{"formula": "In31HfTe16S32", "sg": "P1", "case": "(010) surface", "xc": "r2SCAN+rVV10", "remark": "may be polar", "E_surf [J/m²]": 0.5}
{"formula": "Sc2Se2O10Te", "sg": "P21/c", "case": "(10-2) surface", "xc": "r2SCAN+rVV10", "E_surf [J/m²]": 0.6}